First-principles data

Cd2Hg (I4/mmm, No. 139) by DFT (r2SCAN) → shear modulus 12.6 GPa, Young's modulus 34.9 GPa, Poisson ratio 0.38, density 10.3 g/cm³, hydrostatic bulk modulus 44.5 GPa, universal anisotropy index 6.3
In3AuCa3Ge2 (P-62m, No. 189) by DFT (r2SCAN) → shear modulus 41.3 GPa, Young's modulus 100 GPa, Poisson ratio 0.22, density 6.33 g/cm³, hydrostatic bulk modulus 58.9 GPa, universal anisotropy index 0.05
MoWSe4 (P-6m2, No. 187) by r2SCAN+rVV10 → shear modulus 36.4 GPa, Young's modulus 88.1 GPa, Poisson ratio 0.21, density 7.98 g/cm³, hydrostatic bulk modulus 38.7 GPa, universal anisotropy index 4.3
LuV6Sn6 (P6/mmm) by DFT (r2SCAN) → shear modulus 87.2 GPa, Young's modulus 214 GPa, Poisson ratio 0.23, density 8.35 g/cm³, hydrostatic bulk modulus 130 GPa, universal anisotropy index 0.06
Sr2CaMg (I4/mmm) by DFT (r2SCAN) → shear modulus 9.3 GPa, Young's modulus 23.5 GPa, Poisson ratio 0.26, density 2.28 g/cm³, hydrostatic bulk modulus 16.5 GPa, universal anisotropy index 1.1
CoCrO4 (Cmcm) by r2SCAN+U → shear modulus 46.6 GPa, Young's modulus 117 GPa, Poisson ratio 0.25, density 4.07 g/cm³, hydrostatic bulk modulus 73.0 GPa, universal anisotropy index 0.39; vs experiment: CoCrO4 (phase not stated): density = 4 g/cm³ (298 K)
TiO5S (C2/c, No. 15) by DFT (r2SCAN) → shear modulus 48 GPa, Young's modulus 117 GPa
InCuNb (I4mm, No. 107) by DFT (r2SCAN) → shear modulus 64.8 GPa, Young's modulus 168 GPa, Poisson ratio 0.30, density 8.95 g/cm³, hydrostatic bulk modulus 140 GPa, universal anisotropy index 0.66
Rb2SrSe2O8 (R-3m, No. 166) by DFT (r2SCAN) → shear modulus 19.6 GPa, Young's modulus 50.9 GPa, Poisson ratio 0.30, density 4.29 g/cm³, hydrostatic bulk modulus 41.9 GPa, universal anisotropy index 0.26
SmZnGa (P63/mmc) by DFT (r2SCAN) → shear modulus 59.2 GPa, Young's modulus 141 GPa, Poisson ratio 0.19, density 7.49 g/cm³, hydrostatic bulk modulus 74.5 GPa, universal anisotropy index 0.48
BiAg2Sr2Sb (P-6m2, No. 187) by r2SCAN+rVV10 → shear modulus 29.6 GPa, Young's modulus 73.2 GPa, Poisson ratio 0.24, density 6.94 g/cm³, hydrostatic bulk modulus 42.3 GPa, universal anisotropy index 0.50
BaNbO2N (P4/mmm) by r2SCAN+rVV10 → shear modulus 128 GPa, Young's modulus 316 GPa